Calculated properties

We ran r2SCAN on NiSi(001)/Si(001) interface with Ge substituted for Si (areal density 1.12 × 10¹⁴ cm⁻²) (remark: an idealized interface; this method failed its lab check) and found that its electron barrier change due to interface doping, Φ_Bn(doped) − Φ_Bn(clean) is -0.01 eV.
We ran HSE06 on H in an interstitial site at the interface between TiN(001) and the Si(001) substrate (areal density 1.35 × 10¹⁴ cm⁻²) (remark: a coarse k-mesh; an idealized interface; the same calculation in r2SCAN failed its lab check) and found that its electron barrier change due to interface doping, Φ_Bn(doped) − Φ_Bn(clean) is -0.03 eV.
We ran r2SCAN on Te substituting for Ge or Si at the PtSi(110)/Si₀.₅Ge₀.₅(111) interface (areal density 0.63 × 10¹⁴ cm⁻²) (remark: a nearly equal site gives another shift; the Fermi level reaches a band edge; an idealized interface; this method failed its lab check) and found that its electron barrier change due to interface doping, Φ_Bn(doped) − Φ_Bn(clean) is -0.08 eV.
When interstitial fluorine at the C54 TiSi₂(311)/Si(111) interface (areal density 1.3 × 10¹⁴ cm⁻²) is calculated with HSE06 (remark: another sort of site lies lower; an idealized interface; the same calculation in r2SCAN failed its lab check), the electron barrier change due to interface doping, Φ_Bn(doped) − Φ_Bn(clean) is 0.01 eV.